monoclinic Zr6BeAl3C8 in Pm by r2SCAN+rVV10 => ratio of the two largest principal plasma energies (smaller/larger) 0.99, fraction of incident solar radiation absorbed by a flat surface 55 %, visible light transmittance of a film 10 nm thick 54 %, localised surface plasmon Q factor (−ε1/ε2) for 633 nm light 0.12, 633 nm reflectivity 43 %, reflectivity difference ΔR between polarisations at λ = 633 nm 28 points
tetragonal CaMg4HgSi in P4/mmm by r²SCAN => ratio of the two largest principal plasma energies (smaller/larger) 1, fraction of incident solar radiation absorbed by a flat surface 43 %, visible light transmittance of a film 10 nm thick 23 %, localised surface plasmon Q factor (−ε1/ε2) for 300 nm light 0.85, 300 nm reflectivity 60 %, reflectivity difference ΔR between polarisations at λ = 300 nm 10 points
tetragonal ThFe2Si2 in I4/mmm by r2SCAN+rVV10 => ratio of the two largest principal plasma energies (smaller/larger) 1, fraction of incident solar radiation absorbed by a flat surface 49 %, visible light transmittance of a film 10 nm thick 35 %, localised surface plasmon Q factor (−ε1/ε2) for 633 nm light 0.00, 633 nm reflectivity 45 %, reflectivity difference ΔR between polarisations at λ = 633 nm 11 points
trigonal La2AlI3 in P-3m1 by r²SCAN => ratio of the two largest principal plasma energies (smaller/larger) 1, fraction of incident solar radiation absorbed by a flat surface 74 %, visible light transmittance of a film 200 nm thick 1 %, localised surface plasmon Q factor (−ε1/ε2) for 555 nm light 0.00, 555 nm reflectivity 19 %, reflectivity difference ΔR between polarisations at λ = 555 nm 0 points